Computed values

## SnGeO4 (Cmmm, No. 65), V_Sn
r²SCAN with HSE06 band edges results
zero phonon line (electron capture at charge +1): 1.74 eV
relaxation energy (electron capture at charge +1): 0.66 eV
mean phonon energy (electron capture at charge +1): 68 meV
lower bound on the Huang Rhys factor (electron capture at charge +1): 9.6
classical barrier to nonradiative capture (electron capture at charge +1): 0.45 eV
emission peak if radiative (electron capture at charge +1): 1.08 eV

## Cu2GaAl (Pmmn, No. 59)
DFT (r2SCAN) results
permittivity at 633 nm (ε1): -7.6
permittivity at 633 nm (ε2): 45

## Rh3PtGe2 (Pmc2_1, No. 26)
DFT (r2SCAN) results
elastic constant (C11): 315 GPa
elastic constant (C12): 192 GPa
elastic constant (C13): 178 GPa
elastic constant (C22): 312 GPa
elastic constant (C23): 187 GPa
elastic constant (C33): 237 GPa

## Li2B2Se5 (C2/c), electrons
HSE06 + SOC results
highest power factor over relaxation time (300 K): 4.5 ×10¹⁰ W/(m K² s)
highest power factor over relaxation time (600 K): 11 ×10¹⁰ W/(m K² s)
highest power factor over relaxation time (900 K): 16 ×10¹⁰ W/(m K² s)